{"formula": "Sc₆MgIn₅", "sg": "Immm, #71", "xc": "DFT (r2SCAN)", "absorption cross section per particle volume (C_abs/V) for a small sphere immersed in water, 400 to 700 nm [μm²/μm³]": 17, "absorption cross section per particle volume (C_abs/V) for a small sphere immersed in water, 700 to 1350 nm [μm²/μm³]": 3.9}
{"formula": "MgIrPdGa", "sg": "F-43m", "xc": "DFT (r2SCAN)", "mean atoms-in-molecules (AIM) basin volume for Mg [Å³]": 4.8, "mean atoms-in-molecules (AIM) basin volume for Ir [Å³]": 22.8, "mean atoms-in-molecules (AIM) basin volume for Pd [Å³]": 18.2, "mean atoms-in-molecules (AIM) basin volume for Ga [Å³]": 11.8}